formula, space group, method, result
MgAgGa3Sb4, P-43m, r2SCAN+rVV10, unit-cell volume (9 atoms) 252.8 Å³; volume per atom 28.09 Å³
HfVAl, Cmcm, DFT-PBE, unit-cell volume (24 atoms) 409.7 Å³; volume per atom 17.07 Å³
RbMgH2Cl, P4/mmm, vdW-DF2, unit-cell volume (Z = 1) 97.39 Å³; volume per atom 19.48 Å³
LiZrIrSn, F-43m, r2SCAN+rVV10, unit-cell volume (Z = 4) 267.0 Å³
NaCa2InBr6, R3, MACE-MPA-0 (machine-learned potential), "unit-cell volume (hexagonal axes, Z = 3) 1035 Å³"
ZnNiGe2O6, R3, r2SCAN+U, "unit-cell volume (hexagonal axes, Z = 3) 292.5 Å³"
CaCl2-type CaBr2, -, rev-vdW-DF2, unit-cell volume 192.8 Å³; number of formula units Z 2; volume per atom 32.14 Å³
TiFeIrIn, F-43m, MACE-MPA-0 (machine-learned potential), unit-cell volume 246.7 Å³; number of atoms in the cell 16; volume per atom 15.42 Å³
La2NiCu, Amm2, SCAN+rVV10, unit-cell volume (8 atoms) 187.3 Å³
W, Im-3m, DFT-PBEsol, unit-cell volume 31.43 Å³; number of atoms in the cell 2; volume per atom 15.72 Å³
CsLiTe2, P63/mmc, MACE-MPA-0 (machine-learned potential), unit-cell volume (8 atoms) 339.6 Å³
Dy2Ga2Al, Immm, DFT-r2SCAN, unit-cell volume 215.6 Å³; number of formula units Z 2